Calculated properties

Q: What does DFT (r2SCAN) give for zinc-blende cobalt(II) selenide?
A: The theoretical band-gap energy is 0.9 eV.

Task: estimate the HSE06@PBE result for SiGe2N4 (space group P21/m) (+1.5% biaxial strain in the (001) plane, other dimensions held).
Answer: theoretical band-gap energy 4.1 eV

Task: estimate the GW (G0W0 from PBEsol) result for zinc-blende SiGe (space group #216) (under biaxial strain of +1% in the (001) plane).
Answer: theoretical band-gap energy 0.8 eV
Experiment gives Si0.5Ge0.5 (alloy, amorphous) an optical gap of 1.45 eV (film, hydrogenated a-Si,Ge:H, about 50 at.% Ge, glow discharge, Tauc plot).

Q: What does r2SCAN+rVV10 give for H2 Mg8 O9 (space group #2)?
A: The theoretical band-gap energy is 5.1 eV.

Q: What does DFT (r2SCAN) give for cesium selenate (space group #62)?
A: The theoretical band-gap energy is 4.9 eV.

Q: What does DFT (r2SCAN) give for Fe1 K1 Ni1 P2 (space group #129)?
A: The theoretical band-gap energy is 0.0 eV.

Task: estimate the hybrid DFT (HSE06) result for cesium tungstate (space group #164).
Answer: theoretical band-gap energy 6.2 eV

Task: estimate the hybrid DFT (HSE06) result for Co1 Mn1 S2 (space group #33).
Answer: theoretical band-gap energy 2.3 eV